Simulation summary

Calculations on LiNiF4 (P2, no. 3) with r²SCAN+U yield a conventional cell volume of 124.6 Å³, a number of atoms in the cell of 12 and a volume per atom of 10.38 Å³.